Simulation summary

crystal	symmetry	method	DOS within ~0.4 eV of EF [states/eV per atom]
NbW3S4Se4	P-6m2	r2SCAN+rVV10	0.227
TiTa3Si2C6	P3m1	DFT (r2SCAN)	0.237